## rhombohedral ordered MgSe0.75S0.25 (space group No. 160), temperature: 300, mass of: Se, mass: 32.1
Boltzmann equation in r2SCAN, with Se's mass set to 32.1 results
wave-like tunneling fraction of the lattice thermal conductivity at 300 K from the Boltzmann transport equation in r2SCAN with the mass of one element altered: 1.05 %
4-phonon to total scattering rate ratio τ_4ph⁻¹/τ_tot⁻¹ for heat-carrying modes with one element's mass rescaled (phonon BTE, r2SCAN, 300 K): 12.7 %
Λ50 at 300 K (phonon BTE, r2SCAN, mass of one element changed): 72.3 nm
BTE-calculated LTC along the a axis at 300 K using r2SCAN with one element assigned a different mass: 25.84 W m⁻¹ K⁻¹
b-axis lattice thermal conductivity at 300 K (BTE, r2SCAN) with the atomic mass of one element changed: 25.84 W m⁻¹ K⁻¹
c-axis lattice thermal conductivity at 300 K from the Boltzmann transport equation in r2SCAN with the atomic mass of one element altered: 22.93 W m⁻¹ K⁻¹

## tetragonal barium indium phosphide (Ba4In2P) (space group No. 139)
DFT-r2SCAN results
magnetization M: 0.0 μ_B/atom

## tetragonal Co-Ni compound CoNi5 (space group No. 123), (101) slab, 11.9 Å film
DFT-PBEsol results
average DOS within approximately ±0.2 eV of the Fermi level: 1.417 states/eV per atom
spin polarisation near the Fermi level: -77.53 %
maximum atom-resolved spin moment: 1.859 μ_B

## monoclinic Zn-In-Sn compound ZnIn8Sn2 (space group No. 12)
DFT-r2SCAN results
calculated electronic band gap Eg with SOC included: 0.00 eV

## K2NiF4-type Ca2SiO4, phosphorus-for-silicon substitution
r2SCAN with HSE06 band edges results
remark: further charges may be stable
transition level ε(+/−) measured from the VBM: 4.94 eV
transition level ε(+/−) measured down from the CBM: 1.19 eV

## rhombohedral cesium europium bromide (Cs4EuBr6) (space group No. 167)
r2SCAN+rVV10 results
splitting between the top valence band and the next same-spin band: 0.00 eV

## tetragonal Cu3PO4 (space group No. 121), (101) slab, outermost layer half a layer of Cu, subsurface O
DFT-r2SCAN results
mean tensile surface stress averaged over in-plane directions: -1.2 N/m

## triclinic C12H12Cl4N2Pt (space group No. 2)
r2SCAN+rVV10 shifted to the HSE06 gap results
calculated excess of the optical onset over the energy gap: 0.05 eV
E_onset (direct absorption, α = 10/μm): 3.47 eV
optical absorption coefficient for vertical transitions at a wavelength of 589 nm: 0.57 per μm
ideal solar cell efficiency η (thickness L = 0.5 μm, direct absorption): 15.0 %

## tetragonal cesium tin chloride (Cs3SnCl7) (space group No. 127)
r2SCAN+rVV10 results
formation energy: -1.9 eV/atom

## monoclinic C6H8N8Se8 (space group No. 12), at 3 GPa
r2SCAN+D3(BJ) results
calculated density: 3.682 g/cc
mean nearest-neighbour distance: 1.437 Å
average distance from the Se site to its first coordination shell: 2.096 Å

## orthorhombic cesium rubidium palladium fluoride (CsRbPdF4) (space group No. 47)
DFT-r2SCAN results
convex hull distance ΔE_hull: 2 meV atom⁻¹
cohesive energy: 3.67 eV/atom
calculated density: 4.19 g/cc

## tetragonal Sc-Mg-Pd compound Sc2MgPd9 (space group No. 123)
DFT-r2SCAN results
abs. cross section per particle volume (small sphere in water, 400–700 nm): 11 μm²/μm³
abs. cross section per particle volume (small sphere in water, 700–1350 nm): 7.4 μm²/μm³

## rhombohedral ordered LiTa0.5Nb0.5O3 (space group No. 146)
G0W0 from r2SCAN, with spin-orbit coupling where it matters, at 300 K results
m*_DOS (electrons, G0W0): 4.04 mₑ

## Rb3Ir2H9 (space group P63/mmc)
DFT-r2SCAN results
band gap pressure coefficient: 15.2 meV/GPa
calculated dE_g/d ln V: -0.29 eV
calculated derivative of the smallest direct gap with respect to ln V: -0.55 eV
B: 19.2 GPa

## orthorhombic Ta-Nb-V-Mo compound TaNbVMo (space group No. 44)
DFT-r2SCAN results
spectral extent of optical hyperbolicity: 0.00 eV
interband ε2 averaged over 800–2500 nm: 50

## trigonal cesium potassium mercury fluoride (Cs3KHg2F9) (space group No. 164)
DFT-r2SCAN results
magnitude of the Hg spin magnetic moment with spin-orbit coupling: 0.17 μ_B
net spin moment μS from a spin-orbit calculation: 0.97 μB per formula unit

## Ta2B/Ge (001) contact
r2SCAN with HSE06 band edges results
remark: this method failed its lab check
Schottky barrier Φn: 0.65 eV
Schottky barrier Φp: 0.00 eV

## tetragonal Mo-Rh-Cu compound MoRhCu2 (space group No. 123)
DFT-HSE06 results
remark: doubtful: it relaxed to a cell whose proportions differ from the given one's by over 8%
formation energy: 0.3 eV/atom

## Heusler ZrPd2Al (space group No. 225), +3% biaxial strain in the (001) plane, other dimensions held
DFT-r2SCAN results
softest optical mode frequency at q = 0 (negative if unstable): 37.44 1/cm

## tetragonal LaAcO2Te (space group No. 107)
DFT-r2SCAN results
highest lattice vibrational frequency: 512 1/cm
highest zone-center longitudinal optical phonon frequency: 512 1/cm
mean phonon frequency: 206 1/cm
equivalent Debye temperature for the first phonon frequency moment: 395 K
largest gap in the vibrational density of states (VDOS): 67 1/cm
energy of zero-point lattice vibrations: 38.3 meV atom⁻¹

## cubic barium magnesium ruthenium oxide (Ba2MgRuO6) (space group No. 225)
DFT-r2SCAN results
slope of ln(magnetic moment) vs. ln(volume): 0.07
B: 134 GPa

## monoclinic C16H12K2O6 (space group No. 14), nitrogen-for-oxygen substitution, site 4e at 0.42 0.24 0.42
r2SCAN+rVV10 with HSE06 band edges results
number of unpaired electrons in the 0 charge state: 1
number of unpaired electrons in the -1 charge state: 0.00

## triclinic C14H16CdN10O8 (space group No. 2)
r2SCAN+rVV10 results
Cd 4d orbital occupancy per atom: 10
occupied Cd 4d band center relative to the valence band maximum: -6.00 eV
C 2p orbital occupancy per atom: 2.6
occupied C 2p band center relative to the valence band maximum: -5.06 eV
O 2p orbital occupancy per atom: 4.9
occupied O 2p band center relative to the valence band maximum: -3.45 eV

## monoclinic lanthanum nickel fluoride (LaNiF5) (space group No. 15)
r2SCAN+U results
stiffness coefficient c44: 28.4 GPa
stiffness coefficient c55: 54.9 GPa
stiffness coefficient c66: 13.2 GPa
stiffness coefficient c15: 55.2 GPa
stiffness coefficient c25: -22.4 GPa
stiffness coefficient c35: -19.5 GPa

## triclinic Mg2B2O5, interstitial hydrogen atom
r2SCAN with HSE06 band edges results
transition level ε(+/−) measured from the VBM: 4.28 eV
transition level ε(+/−) measured down from the CBM: 2.90 eV

## monoclinic calcium yttrium neptunium nitride (Ca2Y3NpN6) (space group No. 12), neptunium-237 Mössbauer spectra
DFT-r2SCAN results
isomeric shift of Np referred to NpAl2: -30 mm/s

## tetragonal Zr-Ir-Pd-Zn compound ZrIrPdZn (space group No. 119)
DFT-r2SCAN results
average volume per atom: 16 Å3/atom

## Cu3Al4 (space group Ia-3d)
DFT-r2SCAN results
modulus of elasticity in shear: 60 GPa
E: 155 GPa

## rhombohedral strontium nickel oxide (SrNi4O8) (space group No. 166), start: r²SCAN+U
G0W0 from r2SCAN+U results
spin splitting of the conduction band minimum from G0W0 on top of r2SCAN+U: 0.00 eV
valence band edge spin splitting (G0W0 on r2SCAN+U): 0.00 eV

## triclinic C23H22O5 (space group No. 1)
DFT-HSE06 results
calculated Eg^dir: 3.42 eV
calculated electronic band gap Eg with SOC included: 3.42 eV

## tetragonal mercury aluminum telluride (HgAl2Te4) (space group No. 82), electron carriers
r2SCAN + spin-orbit coupling results
Seebeck coefficient at 600 K and a carrier concentration of 1e+18 cm⁻³: -529 uV/K
Seebeck coefficient at 600 K and a carrier concentration of 1e+19 cm⁻³: -334 uV/K
Seebeck coefficient at 600 K and a carrier concentration of 1e+20 cm⁻³: -160 uV/K
Seebeck coefficient at 600 K and a carrier concentration of 1e+21 cm⁻³: -48 uV/K

## BiInSn2S5 (space group Cmc21)
DFT-r2SCAN results
powder SHG coefficient: 71.0 pm/V
maximum SHG coefficient d for parallel pump and harmonic polarizations: 119 pm/V
Miller's ratio: 0.074 pm/V